At the r2SCAN level, Sn₆Mn₆Sc [P6/mmm] shows a unit cell volume of 246.9 Å³ and a number of atoms in the cell of 13.
According to r2SCAN+rVV10, Al₂Ga₂Sr [I4/mmm] has a unit-cell volume (10 atoms) of 207.3 Å³.
According to PBE, strontium magnesium fluoride (SrMgF₄) [P4/mmm] has a unit-cell volume (6 atoms) of 80.82 Å³.
According to MACE-MPA-0 (machine-learned potential), TmNaS₂ [R3̄m] has a unit cell volume (hexagonal axes) of 270.1 Å³ and a number of atoms in the cell of 12.
According to r2SCAN, WTiC [Pmn2₁] has a cell volume of 74.84 Å³ and a number of atoms in the cell of 6.
According to r2SCAN+rVV10, barium metatantalate (BaTa₂O₆) [P4/mmm] has a volume of the unit cell of 126.5 Å³ and a number of formula units Z of 1.
At the r2SCAN+D4 level, Ti2Nb2S5 [R3m] shows a cell volume V (hexagonal axes, Z = 3) of 444.7 Å³ and a volume per atom of 16.47 Å³.
According to PBEsol, Pb₂Zn₂SbPAs₂ [P1] has a cell volume V of 431.8 Å³ and a number of atoms in the cell of 16.